Calculated properties

As1 Mn1 Tl1 [No. 129]; r²SCAN; cell volume V (6 atoms): 147.6 Å³; volume per atom: 24.60 Å³
As4 Be1 Cd1 Sn2 [No. 121]; r²SCAN; cell volume V: 400.2 Å³; number of atoms in the cell: 16; volume per atom: 25.01 Å³
CsCl-type TiPd; r²SCAN; cell volume V: 31.47 Å³; number of formula units Z: 1
Ge3 Ni2 Si1 Ti1 V1 [No. 12]; r²SCAN; cell volume V (Z = 2): 212.8 Å³; volume per atom: 13.30 Å³
TaNb2P3 [I4/mmm]; r²SCAN; cell volume V (12 atoms): 194.4 Å³; volume per atom: 16.20 Å³
Cs1 O3 Sb1 Sr1 [No. 143]; r²SCAN; cell volume V: 267.5 Å³; number of atoms in the cell: 12
Ga1 Li2 Mg2 O6 Tl1 [No. 5]; GGA-PBEsol; cell volume V (Z = 2): 238.3 Å³
W2SeTe3 [P3m1]; optB88-vdW; cell volume V: 152.5 Å³; number of formula units Z: 1
Al3 S2 Te1 [No. 8]; HSEsol; cell volume V (Z = 4): 611.0 Å³
F6 Rb4 Zn1 [No. 167]; r²SCAN; cell volume V (hexagonal axes, 66 atoms): 1249 Å³; volume per atom: 18.92 Å³
SnPbGe2Se4 [Pm]; LDA; cell volume V: 189.5 Å³; number of atoms in the cell: 8; volume per atom: 23.69 Å³
LaGe2SbTe5 [P3m1]; rev-vdW-DF2; cell volume V (Z = 1): 283.5 Å³
TiRh [P-6m2]; GGA-PBEsol; cell volume V (Z = 1): 29.17 Å³; volume per atom: 14.58 Å³
Cl5 F1 Tl2 V1 [No. 107]; GGA-PBEsol; cell volume V: 430.6 Å³; number of atoms in the cell: 18
Mo2 S12 Y5 [No. 12]; PET-OMat-S (machine-learned potential); cell volume V: 868.2 Å³; number of atoms in the cell: 38; volume per atom: 22.85 Å³
Cd5 Pb1 Se6 [No. 164]; LDA; cell volume V: 271.9 Å³; number of formula units Z: 1
H2 O1 Zn1 [No. 156]; r²SCAN; cell volume V (Z = 1): 40.48 Å³
CuCN [R3m]; LDA (remark: doubtful: it relaxed to a cell whose proportions differ from the given one's by over 8%); cell volume V (hexagonal axes): 116.6 Å³; number of atoms in the cell: 9
Au4 Ge3 La1 [No. 123]; GGA-PBEsol; cell volume V: 159.2 Å³; number of atoms in the cell: 8
Pb5HgS6 [P-6m2]; GGA-PBEsol; cell volume V: 362.8 Å³; number of formula units Z: 1
Cd2 O3 Sr1 [No. 63]; r²SCAN; cell volume V: 403.4 Å³; number of formula units Z: 4; volume per atom: 16.81 Å³
In1 N3 O9 [No. 9]; r²SCAN; cell volume V (Z = 4): 783.6 Å³; volume per atom: 15.07 Å³
Ba2 Cu1 O6 Sb1 [No. 225]; r²SCAN; cell volume V (Z = 4): 527.2 Å³; volume per atom: 13.18 Å³
Ag2 Cl6 Li1 Na1 [No. 15]; r2SCAN+rVV10; cell volume V: 952.0 Å³; number of atoms in the cell: 40
Si6 Ta1 V2 [No. 21]; r²SCAN; cell volume V: 237.7 Å³; number of formula units Z: 2
rock-salt AlN; r²SCAN; cell volume V: 65.63 Å³; number of formula units Z: 4
Ca2 Se4 Te1 Zn3 [No. 160]; r²SCAN; cell volume V (hexagonal axes, Z = 3): 849.5 Å³
Hf3 N4 Sc1 [No. 221]; r²SCAN; cell volume V: 91.92 Å³; number of atoms in the cell: 8
Co1 Hf1 Si1 [No. 62]; SevenNet-0 (machine-learned potential); cell volume V: 174.0 Å³; number of atoms in the cell: 12
CaRhO6I [P312]; MACE-MPA-0+D3(BJ) (machine-learned potential); cell volume V (Z = 1): 118.9 Å³; volume per atom: 13.21 Å³
Ni1 Ru1 Si4 [No. 166]; GGA-PBE; cell volume V (hexagonal axes, 18 atoms): 260.6 Å³
Br1 Ga1 I2 V1 [No. 63]; r2SCAN+rVV10; cell volume V (20 atoms): 665.8 Å³